tetragonal MgFe2P2 (I4/mmm, no. 139) | r2SCAN meta-GGA | unscreened Drude plasma frequency ħω_p 1.87 eV | energy of the lowest plasmon mode 20.22 eV | solar absorptance αs (opaque) 53 % | visible light transmittance of a 10 nm film 30 % | ⟨ε2^inter⟩ (800–2500 nm) 25
orthorhombic Sc2AuZn (Pmmn, no. 59) | r2SCAN meta-GGA | unscreened Drude plasma frequency ħω_p 3.52 eV | smallest principal value of unscreened ħω_p 1.85 eV | energy of the lowest plasmon mode 12.70 eV | solar absorptance αs (opaque) 47 % | visible light transmittance of a 10 nm film 36 % | hyperbolic spectral bandwidth Δ(ħω) 0.10 eV